{"compound": "BaMn3Ti18O38", "space_group": "P-1", "method": "r2SCAN+U", "unit cell volume [Å³]": 660.0, "number of formula units Z": 1, "volume per atom [Å³]": 11.00}